Mn5Fe6Si (No. 71) was studied in r²SCAN, where its unit cell volume equals 272.7 Å³ and its number of atoms in the cell equals 24.